First-principles data

According to r2SCAN+rVV10, La4BiTe7 [P-4m2] has a mean atomic volume of 32 A^3/atom.